As measured, C (graphite 2H, P63/mmc, 4 atoms per cell) is found to have a cell volume V of 35.42 Å³. LaTl3 (L1_2, Pm-3m, Z = 1) was studied experimentally, and its cell volume V equals 110.8 Å³. As measured, UAs2 (Fe2As type, P4/nmm, 6 atoms per cell, x-ray diffraction) is found to have a cell volume V of 126.7 Å³. PbFe12O19 (magnetoplumbite, P63/mmc, 64 atoms per cell) was studied experimentally, and its cell volume V equals 688 Å³.